triclinic Eu<sub>2</sub>(AsO<sub>4</sub>)(CO<sub>3</sub>) [P-1, No. 2] by r2SCAN -> plasma frequency 0.18 eV, rms Fermi velocity 0.11 ×10⁵ m/s, resistivity times mean free path 181 ×10⁻¹⁶ Ω m², lowest plasma frequency 0.14 eV, highest plasma frequency 0.21 eV, resistivity times mean free path along best axis 132 ×10⁻¹⁶ Ω m²
Sr2GaGe [Amm2] by r2SCAN -> plasma frequency 2.19 eV, rms Fermi velocity 4.02 ×10⁵ m/s, resistivity times mean free path 42.5 ×10⁻¹⁶ Ω m², lowest plasma frequency 0.88 eV, highest plasma frequency 3.33 eV, resistivity times mean free path along best axis 18.8 ×10⁻¹⁶ Ω m²
Sc2IrCuGa4 [Amm2] by r2SCAN -> plasma frequency 3.81 eV, rms Fermi velocity 5.04 ×10⁵ m/s, resistivity times mean free path 18.1 ×10⁻¹⁶ Ω m², lowest plasma frequency 2.89 eV, highest plasma frequency 4.89 eV, resistivity times mean free path along best axis 11.5 ×10⁻¹⁶ Ω m²
tetragonal TiPd<sub>14</sub>Cu [P4/mmm, No. 123] by r2SCAN -> plasma frequency 4.48 eV, rms Fermi velocity 3.51 ×10⁵ m/s, resistivity times mean free path 10.3 ×10⁻¹⁶ Ω m², lowest plasma frequency 3.90 eV, highest plasma frequency 4.75 eV, resistivity times mean free path along best axis 9.51 ×10⁻¹⁶ Ω m²
monoclinic Ti<sub>2</sub>RhPt<sub>6</sub> [C2/m, No. 12] by r2SCAN -> plasma frequency 3.68 eV, rms Fermi velocity 3.30 ×10⁵ m/s, resistivity times mean free path 12.9 ×10⁻¹⁶ Ω m², lowest plasma frequency 3.22 eV, highest plasma frequency 4.08 eV, resistivity times mean free path along best axis 10.3 ×10⁻¹⁶ Ω m²
TiCo2Al3 [P4/mmm] by r2SCAN -> plasma frequency 3.31 eV, rms Fermi velocity 3.49 ×10⁵ m/s, resistivity times mean free path 16.7 ×10⁻¹⁶ Ω m², lowest plasma frequency 2.81 eV, highest plasma frequency 3.54 eV, resistivity times mean free path along best axis 14.5 ×10⁻¹⁶ Ω m²
NbAuAl [P-6m2] by r2SCAN -> plasma frequency 3.01 eV, rms Fermi velocity 2.99 ×10⁵ m/s, resistivity times mean free path 17.2 ×10⁻¹⁶ Ω m², lowest plasma frequency 2.81 eV, highest plasma frequency 3.10 eV, resistivity times mean free path along best axis 16.4 ×10⁻¹⁶ Ω m²
orthorhombic Pd<sub>5</sub>PtCu<sub>6</sub> [Cmmm, No. 65] by r2SCAN -> plasma frequency 5.24 eV, rms Fermi velocity 4.37 ×10⁵ m/s, resistivity times mean free path 10.4 ×10⁻¹⁶ Ω m², lowest plasma frequency 5.02 eV, highest plasma frequency 5.50 eV, resistivity times mean free path along best axis 10.0 ×10⁻¹⁶ Ω m²
SnAg2SbS4 [Pmn2_1] by r2SCAN+rVV10 -> plasma frequency 3.29 eV, rms Fermi velocity 4.48 ×10⁵ m/s, resistivity times mean free path 21.7 ×10⁻¹⁶ Ω m², lowest plasma frequency 2.95 eV, highest plasma frequency 3.71 eV, resistivity times mean free path along best axis 18.7 ×10⁻¹⁶ Ω m²
tetragonal NiRhPtAl [I-4m2, No. 119] by r2SCAN -> plasma frequency 5.23 eV, rms Fermi velocity 5.03 ×10⁵ m/s, resistivity times mean free path 12.2 ×10⁻¹⁶ Ω m², lowest plasma frequency 4.66 eV, highest plasma frequency 6.20 eV, resistivity times mean free path along best axis 9.66 ×10⁻¹⁶ Ω m²
tetragonal MoRh<sub>6</sub>Ga [P4/mmm, No. 123] by r2SCAN -> plasma frequency 4.76 eV, rms Fermi velocity 4.19 ×10⁵ m/s, resistivity times mean free path 10.0 ×10⁻¹⁶ Ω m², lowest plasma frequency 3.82 eV, highest plasma frequency 5.17 eV, resistivity times mean free path along best axis 8.44 ×10⁻¹⁶ Ω m²
tetragonal YInBi [I4/mmm, No. 139] by r2SCAN+rVV10 -> plasma frequency 3.82 eV, rms Fermi velocity 5.82 ×10⁵ m/s, resistivity times mean free path 22.4 ×10⁻¹⁶ Ω m², lowest plasma frequency 3.77 eV, highest plasma frequency 3.92 eV, resistivity times mean free path along best axis 21.4 ×10⁻¹⁶ Ω m²
orthorhombic Sc<sub>2</sub>ZrNi<sub>4</sub>Ge<sub>2</sub>Si<sub>2</sub> [Immm, No. 71] by r2SCAN -> plasma frequency 2.77 eV, rms Fermi velocity 3.00 ×10⁵ m/s, resistivity times mean free path 21.8 ×10⁻¹⁶ Ω m², lowest plasma frequency 2.31 eV, highest plasma frequency 3.51 eV, resistivity times mean free path along best axis 16.1 ×10⁻¹⁶ Ω m²
tetragonal La<sub>2</sub>ScIr<sub>4</sub>Sb<sub>3</sub> [P-4m2, No. 115] by r2SCAN -> plasma frequency 2.32 eV, rms Fermi velocity 2.89 ×10⁵ m/s, resistivity times mean free path 29.2 ×10⁻¹⁶ Ω m², lowest plasma frequency 2.26 eV, highest plasma frequency 2.35 eV, resistivity times mean free path along best axis 29.1 ×10⁻¹⁶ Ω m²
cubic ZrOs [Pm-3m, No. 221] by r2SCAN -> plasma frequency 4.84 eV, rms Fermi velocity 9.32 ×10⁵ m/s, resistivity times mean free path 19.8 ×10⁻¹⁶ Ω m²
tetragonal SrMg<sub>2</sub>InGa [I4mm, No. 107] by r2SCAN -> plasma frequency 4.98 eV, rms Fermi velocity 7.43 ×10⁵ m/s, resistivity times mean free path 15.3 ×10⁻¹⁶ Ω m², lowest plasma frequency 4.58 eV, highest plasma frequency 5.70 eV, resistivity times mean free path along best axis 11.9 ×10⁻¹⁶ Ω m²